PBEsol, quasi-harmonic to first order, at constant pressure, with the electrons' part, if any run on RbKLiFeF6 (F-43m) finished: heat capacity at constant pressure at 300 K by PBEsol = 242 J/(mol K)
r2SCAN, harmonic, at constant volume run on ScGa2RhO6 (P-3m1) finished: harmonic heat capacity at 298 K by r2SCAN = 183 J/(mol K)
DFT (r2SCAN) run on Pd4AgP (C2/c) finished: energy above hull = 83 meV/atom, cohesive energy = 4.07 eV/atom, states at Fermi level = 0.35 per eV per atom, unenhanced Sommerfeld coefficient = 4.92 mJ/(mol K²), density = 9.83 g/cm³
PET-OMAD-S (machine-learned potential) run on Ba3SSe2 (Immm) finished: lowest optical phonon at the zone centre (negative if imaginary) = 65.58 cm⁻¹, mean linear thermal expansion coefficient at 300 K = 14.81 10⁻⁶/K, mean Grüneisen parameter at 300 K = 1.497, heat capacity at constant pressure at 300 K = 149.22 J/(mol K), entropy at 298.15 K = 269.22 J/(mol K)